Simulation summary

- rhombohedral Cd₄STe₃ in R3m: MACE-MPA-0 (machine-learned potential) bulk modulus B_0 36 GPa
- Pd3PtAu2In6 in Immm: PET-OMat-S (machine-learned potential) modulus of rigidity (Hill average) 20.73 GPa, Young's modulus (Voigt–Reuss–Hill average) 58.12 GPa, maximum phonon frequency at Γ (simulation cell) 148.5 cm^-1, ΔH_mix relative to PdPtIn₂ (Fm3̄m) and PdAuIn₂ (Fm3̄m) 0.383 meV atom⁻¹, Poisson's ratio (Voigt–Reuss–Hill average) 0.402, longitudinal acoustic velocity (polycrystalline average) 3.289 km s⁻¹
- tetragonal Th₂CdN₂Se₂ in P4₂/nmc: r2SCAN heat of formation -1.77 eV atom⁻¹
- monoclinic ScYO₂Se in P2₁/m, hole carriers: HSE06 with spin–orbit coupling highest power factor normalised by the relaxation time at room temperature 11 ×10¹⁰ W/(m K² s), highest power factor normalised by the relaxation time at 600 K 24 ×10¹⁰ W/(m K² s), highest power factor normalised by the relaxation time at 900 K 36 ×10¹⁰ W/(m K² s)
- orthorhombic Zn₃AuCo₂ in Cmmm: r2SCAN DOS(E_F) (with SOC) 0.25 per eV per atom
- Ni2PdSe4 in Fd-3m: r2SCAN average nickel spin moment with its induced spin polarisation included 0.20 μ_B
- defect chalcopyrite cadmium gallium telluride: r2SCAN+rVV10 mean force-constant self-term for Cd 78 N/m, mean force-constant self-term for Ga 126 N/m, mean force-constant self-term for Te 109 N/m
- monoclinic Cu2SiS3 in Cc: r2SCAN E_hull 6 meV atom⁻¹, cohesive energy per atom 4.10 eV atom⁻¹, ρ 3.99 g/cm^3; vs experiment: density = 3.63 g/cm³ (low-temperature)
- body-centered tetragonal In(001) on top of orthorhombic Cu₃Ge(001): r2SCAN+rVV10 ideal work of separation 1.57 J/m², minimum interfacial distance 2.62 angstrom, work function of In minus that of Cu₃Ge -0.494 eV
- orthorhombic BeBa₂SiO₂N₂ in Cmc2₁: HSE06 calculated E_g (direct) 3.84 eV
- cubic Bi₄Au₃La₃ in I4̄3d, C_Bi: r2SCAN+rVV10 with HSE06 band edges charge-state transition level (+/0) referenced to the VBM 0.17 eV, charge-state transition level (+/0) under the CBM 0.60 eV, charge-state transition level (0/-) referenced to the VBM 0.20 eV, charge-state transition level (0/-) under the CBM 0.57 eV
- tetragonal In₃Zr₁₂Hf in P4/mmm: r2SCAN elastic tensor component C11 134 GPa, elastic tensor component C12 81.8 GPa, elastic tensor component C13 77.1 GPa, elastic tensor component C33 141 GPa, elastic tensor component C44 69.4 GPa, elastic tensor component C66 72.7 GPa
- monoclinic Ga₄TeSeS₂ in Pm, freestanding sheet, N = 3 layers: r2SCAN+D3(BJ) cleaving energy 0.25 J/m²
- tetragonal carbon diselenide in P4₂/mnm, at 4.5 GPa: HSEsol calculated smallest direct gap 2.103 eV
- hexagonal MoW₃Te₈ in P6̄m2: r2SCAN+rVV10 E_hull 23 meV atom⁻¹, cohesive energy per atom 4.41 eV atom⁻¹, ρ 8.99 g/cm^3, ΔE_f with SOC -0.115 eV atom⁻¹
- tetragonal AlLu₄Mg₃ in P4/mmm, +2.4% (001) biaxial strain: PET-OMat-S (machine-learned potential) ΔE vs. the undeformed cell 4.240 meV atom⁻¹, direction-averaged in-plane stress σ_ip (positive for tension) 1.250 GPa
- GaS in C2/m, at 300 K: r2SCAN+rVV10 heat-carrier mean free path (median) 60 nm, thermal-conductivity-weighted median phonon group velocity 2.1 km s⁻¹, τ_median of heat-conducting phonons 26 ps
- cubic InAg₆Ca₁₂ in Im3̄: r2SCAN imaginary dielectric function ε_2 (interband only) at 0.5 eV 109, imaginary dielectric function ε_2 (interband only) at 0.75 eV 58, imaginary dielectric function ε_2 (interband only) at 1 eV 25, imaginary dielectric function ε_2 (interband only) at 1.25 eV 15, imaginary dielectric function ε_2 (interband only) at 1.5 eV 16, imaginary dielectric function ε_2 (interband only) at 2 eV 10
- tetragonal Cu₂ZrSc₃ in P4mm: r2SCAN plasma frequency ω_p 2.85 eV, rms electron group velocity at E_F 2.46 ×10⁵ m/s, product of resistivity and mean free path 17.0 ×10⁻¹⁶ Ω m², lowest Drude plasma frequency 2.02 eV, maximum plasma frequency 3.19 eV, ρ × λ (best axis) 14.2 ×10⁻¹⁶ Ω m²
- orthorhombic HgLiK₂Cl₅ in Cmc2₁: r2SCAN+rVV10 EFG tensor eigenvalue V_zz for Li 0.081 ×10²¹ V/m², EFG asymmetry (Li) 0.77, magnitude of C_Q(Li) 0.078 MHz, highest nuclear quadrupole resonance frequency of lithium 0.043 MHz
- monoclinic CuAgF₄ in P2₁/c: r2SCAN+U (remark: without scattering by spins) κ_ph,a (300 K, r2SCAN+U BTE) 2.81 W m-1 K-1, lattice thermal conductivity along the b axis at room temperature (BTE, r2SCAN+U) 2.22 W m-1 K-1, c-axis lattice thermal conductivity at room temperature from the Boltzmann transport equation with r2SCAN+U 1.86 W m-1 K-1, largest eigenvalue of κ_lat (r2SCAN+U, phonon BTE, T = 300 K) 3.29 W m-1 K-1, average lattice thermal conductivity of the isotopically pure crystal at room temperature (BTE, r2SCAN+U) 2.42 W m-1 K-1
- Na2ZrGe2O7 in P-1: r2SCAN c_V(298 K) 0.580 J g⁻¹ K⁻¹
- monoclinic Co₂LiP₃O₁₀ in P2₁/m: r2SCAN+U elastic tensor component C44 35.5 GPa, elastic tensor component C55 60.0 GPa, elastic tensor component C66 64.2 GPa, elastic tensor component C15 -1.6 GPa, elastic tensor component C25 14.7 GPa, elastic tensor component C35 -4.6 GPa
- monoclinic Fe₃Si₂O₈ in P2₁/c: r2SCAN+U maximum on-site magnetic moment 3.98 μ_B, net magnetization 0.00 T, ferromagnetic stabilization energy relative to the lowest competing magnetic order -69 meV per magnetic atom